Q: What does r2SCAN give for Rb₂KAlH₆ in Fm3̄m, no. 225?
A: The hydrogen 1s occupation number per atom is 1.4 and the occupied H 1s band center relative to the valence band maximum is -1.49 eV.

Q: What does r²SCAN+U give for RbTlUBr₆ in P3̄1c, no. 163?
A: The uranium 5f occupation number per atom is 2.8, the occupied U 5f band center relative to the valence band maximum is -0.76 eV, the bromine 4p occupation number per atom is 5.3 and the occupied Br 4p band center relative to the valence band maximum is -1.84 eV.

Task: estimate the r2SCAN result for AgAuNb₂Se₄ in P3̄m1, no. 164.
Answer: selenium 4p occupation number per atom 4.4 and EF-referenced center of mass of the occupied Se 4p partial DOS -4.06 eV

Task: estimate the r2SCAN result for YZn₃As₃ in Ama2, no. 40.
Answer: yttrium 4d occupation number per atom 2.0, zinc 3d occupation number per atom 10, occupied Zn 3d band center relative to the valence band maximum -7.57 eV, arsenic 4s occupation number per atom 1.7, occupied As 4s band center relative to the valence band maximum -11.37 eV and arsenic 4p occupation number per atom 4.5